PBE predicts that As1 Cl2 Cu3 P2 [Fmm2] has a volume of the unit cell (Z = 4) of 661.1 Å³.
r2SCAN+rVV10 predicts that the lead titanium oxide Pb₃TiO₆ [Cmc2₁] has a volume of the unit cell (Z = 4) of 608.4 Å³.
PBEsol predicts that the calcium aluminum carbide CaAl₂C₂ [P-3m1] has a volume of the unit cell of 64.06 Å³, a number of atoms in the cell of 5 and a volume per atom of 12.81 Å³.
PBE+U gives MnCr2O5 [P-1] a volume of the unit cell of 167.2 Å³ and a number of atoms in the cell of 16.
HSE06+D3 gives zinc-blende CdS a volume of the unit cell (Z = 4) of 195.8 Å³.
PBE predicts that Cu2TaNbS6 [Pmc21] has a volume of the unit cell of 405.9 Å³ and a number of formula units Z of 2.
r2SCAN gives La₃Pd₂NiSn₃ intermetallic [P-62m] a volume of the unit cell of 210.7 Å³ and a number of atoms in the cell of 9.
r2SCAN+rVV10 gives Se1 Te1 V1 [P3m1] a volume of the unit cell (3 atoms) of 70.01 Å³.
PBEsol gives Cd1 Se1 Sn1 Te1 [R3m] a volume of the unit cell (hexagonal axes, Z = 3) of 316.9 Å³.
MACE-MPA-0 (machine-learned potential) predicts that Co1 Ge1 Mg1 O4 [Imma] has a volume of the unit cell of 302.7 Å³ and a number of atoms in the cell of 28.
r2SCAN gives B2 Ba2 Ca1 Se6 [C2/m] a volume of the unit cell (22 atoms) of 609.5 Å³ and a volume per atom of 27.70 Å³.
PET-OMat-S (machine-learned potential) predicts that WHfO4 [P-421m] (remark: doubtful: it relaxed to a cell whose proportions differ from the given one's by over 8%) has a volume of the unit cell (12 atoms) of 150.8 Å³.
r2SCAN gives LiBeGe [F-43m] a volume of the unit cell of 165.8 Å³, a number of atoms in the cell of 12 and a volume per atom of 13.82 Å³.
r2SCAN gives the scandium carbide Sc₂C [P6₃/mmc] a volume of the unit cell of 108.0 Å³, a number of formula units Z of 2 and a volume per atom of 17.99 Å³.
PBEsol gives the titanium platinum cobalt silicide TiPtCo₂Si₄ [Pm] a volume of the unit cell (8 atoms) of 107.6 Å³ and a volume per atom of 13.45 Å³.
PET-OMat-S (machine-learned potential) predicts that AgSn2 [Fm-3m] has a volume of the unit cell (12 atoms) of 313.4 Å³ and a volume per atom of 26.12 Å³.
HSE06 predicts that Bi3 Cu4 O32 Sc1 W8 [P-1] has a volume of the unit cell (48 atoms) of 627.4 Å³ and a volume per atom of 13.07 Å³.
PBEsol predicts that thenardite (Na₂SO₄) has a volume of the unit cell (Z = 8) of 710.1 Å³ and a volume per atom of 12.68 Å³.
r2SCANh predicts that the bismuth oxide Bi₂O₃ [P6₃mc] has a volume of the unit cell (20 atoms) of 302.4 Å³.
r2SCAN gives N4 O2 Ti3 Zr1 [Amm2] a volume of the unit cell of 299.8 Å³ and a number of formula units Z of 2.
PET-OMat-S (machine-learned potential) gives Al5 Ga1 P1 Sb5 [Pm] a volume of the unit cell of 341.0 Å³, a number of formula units Z of 1 and a volume per atom of 28.42 Å³.
PBEsol predicts that YZn2Si2 [P-3m1] has a volume of the unit cell of 94.09 Å³ and a number of atoms in the cell of 5.
PBE predicts that Zr₆Ir₇Ni₈Al₈ intermetallic [Fm-3m] has a volume of the unit cell (116 atoms) of 1763 Å³ and a volume per atom of 15.20 Å³.
r2SCAN+D3(BJ)-ATM predicts that Mg₂PdSn₂ intermetallic [I4₁/amd] has a volume of the unit cell of 423.0 Å³, a number of atoms in the cell of 20 and a volume per atom of 21.15 Å³.